Task: estimate the SOGGA result for rhombohedral In₂Ga₃P₃Sb₂ in #160.
Answer: unit cell volume (hexagonal axes) 755.8 Å³ and number of formula units Z 3

Q: What does r2SCAN give for AgAu5In2 in I4/mmm?
A: The unit cell volume is 294.7 Å³, the number of formula units Z is 2 and the volume per atom is 18.42 Å³.

Task: estimate the r2SCAN result for orthorhombic InAl₃P₃Sb in #25.
Answer: unit cell volume (8 atoms) 190.4 Å³

Task: estimate the PBEsol result for AlB3P4 in P-43m.
Answer: unit cell volume 109.3 Å³ and number of atoms in the cell 8

Q: What does r2SCAN give for triclinic Fe₃Al₂Si₃ in #2?
A: The unit cell volume is 191.4 Å³, the number of atoms in the cell is 16 and the volume per atom is 11.96 Å³.

Task: estimate the r2SCAN+SOC result for trigonal SnGe₄Si₇ in #156.
Answer: unit cell volume 264.3 Å³ and number of formula units Z 1

Q: What does r2SCAN give for Li4MnCl6F in I-4m2?
A: The unit cell volume (24 atoms) is 515.5 Å³ and the volume per atom is 21.48 Å³.

Q: What does r2SCAN+rVV10 give for trigonal Ba₂Bi₃TaO₁₂ in #162?
A: The unit cell volume (36 atoms) is 606.2 Å³.

Task: estimate the MACE-MPA-0 (machine-learned potential) result for tetragonal HfO₂ in #137.
Answer: unit cell volume 67.51 Å³, number of atoms in the cell 6 and volume per atom 11.25 Å³

Task: estimate the PBEsol result for tetragonal LaRuIrP₂ in #119.
Answer: unit cell volume (Z = 2) 174.2 Å³

Task: estimate the PBEsol result for ScAsS4 in I-4 (remark: doubtful: it relaxed to a cell whose proportions differ from the given one's by over 8%).
Answer: unit cell volume 280.5 Å³ and number of formula units Z 2

Task: estimate the r2SCAN+U result for trigonal K₃LiCr₂Cl₉ in #164.
Answer: unit cell volume (Z = 1) 356.1 Å³

Q: What does r2SCAN give for triclinic LuYF₆ in #2?
A: The unit cell volume (Z = 2) is 207.5 Å³.

Q: What does r2SCAN give for hexagonal AlNiP in #194?
A: The unit cell volume is 81.14 Å³ and the number of formula units Z is 2.

Task: estimate the PBEsol result for monoclinic Hf₅Zr₃N₈ in #10.
Answer: unit cell volume (16 atoms) 184.1 Å³ and volume per atom 11.50 Å³

Task: estimate the r2SCAN result for rhombohedral In₅P₃As₂ in #160.
Answer: unit cell volume (hexagonal axes) 804.4 Å³ and number of formula units Z 3

Task: estimate the PET-OMat-S+D3(BJ) (machine-learned potential) result for GaAl4As2Sb3 in I-4m2.
Answer: unit cell volume 530.6 Å³ and number of formula units Z 2

Q: What does r2SCAN give for tetragonal Zr₂Rh₁₂AlGa in #139?
A: The unit cell volume is 464.7 Å³ and the number of formula units Z is 2.

Task: estimate the r2SCAN result for orthorhombic Sc₃GeSi₄ in #38.
Answer: unit cell volume 274.2 Å³ and number of formula units Z 2

Q: What does MACE-MPA-0 (machine-learned potential) give for tetragonal Ti₆CoPt in #139?
A: The unit cell volume is 253.6 Å³ and the number of atoms in the cell is 16.

Task: estimate the SevenNet-l3i5 (machine-learned potential) result for orthorhombic Nb₅Au in #65.
Answer: unit cell volume 219.1 Å³ and number of formula units Z 2

Q: What does r2SCAN+rVV10 give for orthorhombic MnFe₂Ge₃ in #65?
A: The unit cell volume is 175.5 Å³ and the number of atoms in the cell is 12.

Task: estimate the r2SCAN+rVV10 result for Co2Sb2Se5 in P21/m.
Answer: unit cell volume 375.7 Å³ and number of atoms in the cell 18

Q: What does HSE06 give for tetragonal MgHgCd₂Se₄ in #121?
A: The unit cell volume is 454.4 Å³ and the number of atoms in the cell is 16.

Q: What does PBEsol give for rhombohedral SbGaO₃ in #160?
A: The unit cell volume (hexagonal axes, Z = 3) is 187.4 Å³.

Q: What does LDA give for tetragonal Cd₅SeTe₄ in #82?
A: The unit cell volume is 644.8 Å³ and the number of formula units Z is 2.

Q: What does SCAN+rVV10 give for monoclinic Sc₂Te₃ in #11?
A: The unit cell volume (10 atoms) is 301.3 Å³.

Task: estimate the MACE-MPA-0 (machine-learned potential) result for SrCaSO in I41md.
Answer: unit cell volume (16 atoms) 332.4 Å³

Task: estimate the r2SCAN+rVV10 result for orthorhombic C₁₅H₆CuN₇S in #31.
Answer: unit cell volume 723.6 Å³ and number of atoms in the cell 60

Q: What does PBEsol give for tetragonal AgCuAl₂S₄ in #121?
A: The unit cell volume (Z = 2) is 308.8 Å³.

Q: What does PBE give for tetragonal Sr₂ZrHfO₆ in #123?
A: The unit cell volume (10 atoms) is 143.6 Å³.

Q: What does r2SCAN give for monoclinic CaV₂TeO₈ in #12?
A: The unit cell volume is 355.2 Å³ and the number of formula units Z is 2.